Computed values

DFT-r2SCAN predicts that TlDyP2Se6 (space group P2_1, monoclinic) (remark: 4f levels left out) has a phonon-induced slope of Eg(T) at room temperature without thermal expansion of -0.72 meV/K, an electron-phonon zero-point renormalization of the band gap (fixed lattice) of -107 meV and a constant-volume vibrational band-gap renormalisation at room temperature of -270 meV.